{"formula": "Zr3Sn2Se8", "sg": "C2/m", "case": "Sn-on-Se antisite, Wyckoff 4i, x = 0.11, y = 0, z = 0.4, growth conditions giving the defect its lowest formation energy", "xc": "r2SCAN+rVV10 with HSE06 band edges", "remark": "further charges may be stable", "defect formation energy at mid-gap [eV]": 2.51}